{"formula": "stannite Cu2HgGeS4", "xc": "DFT-r2SCAN", "unit cell volume (16 atoms) [Å³]": 318.5}
{"formula": "TiSi2O6", "sg": "C222", "xc": "SevenNet-l3i5+D3(BJ) (machine-learned potential)", "unit cell volume [Å³]": 284.2, "number of atoms in the cell": 18}
{"formula": "VW3O8", "sg": "Immm", "xc": "DFT-PBEsol", "unit cell volume [Å³]": 258.0, "number of atoms in the cell": 24}
{"formula": "SiPtO4", "sg": "I4_1md", "xc": "DFT (LDA)", "unit cell volume [Å³]": 217.8, "number of formula units Z": 4}
{"formula": "MgTaRu2", "sg": "Fm-3m", "xc": "DFT-r2SCAN", "unit cell volume [Å³]": 240.6, "number of formula units Z": 4}
{"formula": "ordered Sn0.25Si0.25Ge0.5", "sg": "P-4m2", "xc": "DFT (LDA)", "unit cell volume (4 atoms) [Å³]": 96.20}
{"formula": "Mn2AlSi3B24", "sg": "Pmn2_1", "xc": "DFT-r2SCAN", "unit cell volume (Z = 2) [Å³]": 568.2}
{"formula": "La2Pd2Pb", "sg": "P4/mbm", "xc": "DFT-r2SCAN", "unit cell volume [Å³]": 253.4, "number of formula units Z": 2}
{"formula": "NiV2O6 (nickel metavanadate)", "sg": "P2_1/c", "xc": "r2SCANh", "unit cell volume [Å³]": 181.3, "number of atoms in the cell": 18, "volume per atom [Å³]": 10.07}
{"formula": "TaNi9Ge2", "sg": "P4/mmm", "xc": "DFT-r2SCAN", "unit cell volume (Z = 1) [Å³]": 136.3, "volume per atom [Å³]": 11.36}
{"formula": "corundum-type titanium(III) oxide", "xc": "LAK", "unit cell volume (hexagonal axes) [Å³]": 318.3, "number of formula units Z": 6}
{"formula": "post-perovskite calcium iridate", "xc": "DFT-r2SCAN", "unit cell volume (Z = 4) [Å³]": 226.0}